Computed values

crystal, symmetry, method, remark, result
ZrTiHgZn, F-43m, r2SCAN meta-GGA, -, unit-cell volume 297.6 Å³; number of formula units Z 4; volume per atom 18.60 Å³
Sr2TiSnO6, P4/mmm, r2SCAN meta-GGA, -, unit-cell volume (10 atoms) 126.7 Å³; volume per atom 12.67 Å³
intermetallic Ga4AlBi5, I-4, DFT (PBEsol), -, unit-cell volume 635.7 Å³; number of formula units Z 2
ReRu2Al3Ge2 (rhenium ruthenium aluminum germanide), P4mm, r2SCAN meta-GGA, -, unit-cell volume (Z = 1) 111.1 Å³
intermetallic Ru3Co2Cu, Pm, DFT (PBE), -, unit-cell volume 75.80 Å³; number of formula units Z 1; volume per atom 12.63 Å³
CaAuAl, P4/nmm, r2SCAN meta-GGA, -, unit-cell volume 132.5 Å³; number of formula units Z 2
In2Al2PSb3, Cm, r2SCAN meta-GGA, -, unit-cell volume (16 atoms) 475.5 Å³; volume per atom 29.72 Å³
Mn2P5O16, P2/c, r²SCAN+U, -, unit-cell volume (46 atoms) 612.3 Å³
Rb3ClBr2, P-3m1, r2SCAN meta-GGA, -, unit-cell volume 238.0 Å³; number of atoms in the cell 6
TiGeO4, I-4m2, MACE-MPA-0 (machine-learned potential), -, unit-cell volume 136.9 Å³; number of atoms in the cell 12; volume per atom 11.41 Å³
CaZn2Sb2 (calcium zinc antimonide), P-3m1, MACE-MPA-0 (machine-learned potential), -, unit-cell volume (Z = 1) 131.6 Å³
intermetallic V2Co, I4/mcm, SOGGA11, -, unit-cell volume 160.1 Å³; number of atoms in the cell 12
NaZnSb (sodium zinc antimonide), P4/nmm, HSEsol, -, unit-cell volume 143.1 Å³; number of atoms in the cell 6; volume per atom 23.85 Å³
La3Sc7Ir4, C2/m, r2SCAN meta-GGA, -, unit-cell volume 649.3 Å³; number of atoms in the cell 28
In3AsO4, P63, r2SCAN meta-GGA, -, unit-cell volume 316.8 Å³; number of atoms in the cell 16; volume per atom 19.80 Å³
TiO2(B), C2/m, rigid-ion Morse (force field), doubtful: it relaxed to a cell whose proportions differ from the given one's by over 8%, unit-cell volume (24 atoms) 294.0 Å³